First-principles data

DFT (r2SCAN) run on CoLa4Sn2 in P2_1/m finished: DOS at the Fermi level = 0.51 per eV per atom